According to PBEsol+DMFT, RbMoTeO6 (P312) (-0.5% uniaxial strain along [0001]) has a Sommerfeld coefficient γ of 7.533 mJ/(mol K²).
According to PBEsol+DMFT, the FePdSb4(001) surface (#14) (t_film = 6.4 Å) has a Sommerfeld coefficient γ of 10.560 mJ/(mol K²).
At the PBEsol+DMFT level, TiGa3 (#221) shows a Sommerfeld coefficient γ of 5.484 mJ/(mol K²). Experimentally, TiGa3 (tetragonal, I4/mmm) has a Sommerfeld coefficient of 3.6 mJ/(mol K²).
According to PBEsol+DMFT, D019 TiCo3 (P63/mmc) has a Sommerfeld coefficient γ of 23.988 mJ/(mol K²).
According to PBEsol+DMFT, Hf6NiPt (Pm-3) has a Sommerfeld coefficient γ of 28.120 mJ/(mol K²).
At the PBEsol+DMFT level, CoNiP (#129) shows a Sommerfeld coefficient γ of 1.452 mJ/(mol K²).
According to PBEsol+DMFT, TiNbCu4Al2 (#123) has a Sommerfeld coefficient γ of 18.024 mJ/(mol K²).
At the PBEsol+DMFT level, MnAlSi (#139) shows a Sommerfeld coefficient γ of 7.272 mJ/(mol K²).
At the PBEsol+DMFT level, MoReSe4 (#187) shows a Sommerfeld coefficient γ of 11.226 mJ/(mol K²).
At the PBEsol+DMFT level, the calcium ruthenium trioxide(11-20) surface (CaRuO3) (#167) (t_film = 5.5 Å) shows a Sommerfeld coefficient γ of 22.325 mJ/(mol K²).
According to PBEsol+DMFT, Fe5BPb2 (#140) has a Sommerfeld coefficient γ of 246.80 mJ/(mol K²).
According to PBEsol+DMFT, La2Ni2SnSiAs2 (#99) has a Sommerfeld coefficient γ of 12.944 mJ/(mol K²).
According to PBEsol+DMFT, AlLaNi2As2 (P-3m1) has a Sommerfeld coefficient γ of 1.488 mJ/(mol K²).
At the PBEsol+DMFT level, LaRu2GeP (#107) (-1% (001) biaxial strain) shows a Sommerfeld coefficient γ of 5.525 mJ/(mol K²).
According to PBEsol+DMFT, the NiCo2Se4(010) surface (#12) (t_film = 3.5 Å) has a Sommerfeld coefficient γ of 24.283 mJ/(mol K²).
According to PBEsol+DMFT, PdNi5 (P-6m2) has a Sommerfeld coefficient γ of 171.96 mJ/(mol K²).
According to PBEsol+DMFT, YNi2Ga (#166) has a Sommerfeld coefficient γ of 6.892 mJ/(mol K²).
At the PBEsol+DMFT level, the (11-20) surface of BaLaNi2As2 (P-3m1) (4.1 Å film) shows a Sommerfeld coefficient γ of 29.778 mJ/(mol K²).
At the PBEsol+DMFT level, PrCuO3 (R-3c) shows a Sommerfeld coefficient γ of 4.250 mJ/(mol K²).
At the PBEsol+DMFT level, CrFe2Ir9 (#164) shows a Sommerfeld coefficient γ of 45.84 mJ/(mol K²).
According to PBEsol+DMFT, MgVGe (P4/nmm) (at 2 GPa) has a Sommerfeld coefficient γ of 4.395 mJ/(mol K²).
According to PBEsol+DMFT, NiPdZn2As2 (P-4m2) (-0.75% uniaxial strain along [100]) has a Sommerfeld coefficient γ of 5.436 mJ/(mol K²).
According to PBEsol+DMFT, Ba2Ni2As2N (#2) has a Sommerfeld coefficient γ of 11.662 mJ/(mol K²).
At the PBEsol+DMFT level, AlB2-type vanadium diboride (VB2) shows a Sommerfeld coefficient γ of 3.486 mJ/(mol K²). In the lab, it shows a Sommerfeld coefficient of 4.74 mJ/(mol K²).